Simulation summary

Ag3PO4 (Ccc2) / r²SCAN / unit cell volume (32 atoms): 436.8 Å³
PbSnS2 (R-3m) / r2SCAN+rVV10+SOC / volume of the unit cell (hexagonal axes): 600.6 Å³ / number of atoms in the cell: 24